crystal  symmetry  theory  remark  net magnetic moment [μB per formula unit]
Au$_{3}$Lu$_{2}$K  P4/mmm  r²SCAN  -  0.00
TiSi2O6  C2/c  r²SCAN+rVV10  -  0.00
Tc$_{2}$Th  Fd$\bar{3}$m  r²SCAN  -  1.14
Er$_{2}$AsO$_{2}$  I4/mmm  GGA-PBEsol  another spin order may be lower  5.92
Zr$_{8}$Y$_{7}$N$_{16}$  R$\bar{3}$m  GGA-PBEsol  -  0.00
Ti4WO11  C2/m  HSE  -  0.00
hafnium diselenide (HfSe$_{2}$)  P$\bar{3}$m1  GGA-PBE  -  0.00
Bi$_{16}$Cu$_{4}$Ni$_{14}$Mg$_{5}$Li$_{6}$  R$\bar{3}$m  r²SCAN  -  0.00
tau-manganese aluminum  P4/mmm  r²SCAN  -  0.00
V2NiRu  P4/mmm  r²SCAN  -  0.00
BiCl$_{2}$F  Pnma  r²SCAN+D4  -  0.00
ZrPu$_{2}$Rb$_{2}$Te$_{6}$  C2/m  r²SCAN+rVV10  -  0.00